Computed values

| compound | space group | functional | remark | net magnetic moment [μB per atom] |
|---|---|---|---|---|
| Cu4GeO4 | C2/m | r2SCAN | the magnetic order is undecided | 0.11 |
| 1T-titanium ditelluride | P-3m1 | rev-vdW-DF2 | - | 0.00 |
| CoSrGe3 | I4mm | r2SCAN | - | 0.00 |
| MnAg3F7 | Cm | LDA | - | 0.27 |
| NiRbCsCl5 | Imm2 | WC | - | 0.12 |
| orthopyroxene-type manganese metagermanate | - | BLYP | in its own antiferromagnetic order | 0.00 |
| Ir3CaBa2O12 | C2/m | r2SCAN | - | 0.28 |
| Al9Rh3Tm2 | Cmcm | r2SCAN | 4f moments left out | 0.00 |
| LaCo2BC | Cmcm | r2SCAN | - | 0.00 |
| PbTh3 | Pm-3m | r2SCAN | - | 0.00 |
| PdCoSb2 | P-3m1 | r2SCAN+rVV10 | - | 0.00 |
| AgNa2F6 | P21/c | r2SCAN | - | 0.00 |
| α-chromia | - | BLYP | in its own antiferromagnetic order | 0.00 |
| NbTi3Ge2 | P63/mcm | r2SCAN | - | 0.00 |
| VNb3Ba4O12 | Im-3m | r2SCAN+U | - | 0.10 |
| Mg5La4Sr | P4/mmm | r2SCAN | - | 0.02 |
| FeZr6Se2 | Pnnm | r2SCAN | - | 0.00 |
| Ir2ErCa | P4/mmm | r2SCAN | 4f moments left out | 0.00 |
| CoRb2CsO4 | I-4m2 | vdW-DF2 | - | 0.50 |
| Cu4Pd | Cmmm | r2SCAN | - | 0.00 |
| Al2LaSi2 | P-3m1 | r2SCAN | - | 0.00 |
| AlSr3 | Cmcm | r2SCAN | - | 0.06 |
| AlNbMoO7 | P21212 | r2SCAN+rVV10 | - | 0.00 |
| Ga2TaGe2 | Pmma | r2SCAN | - | 0.00 |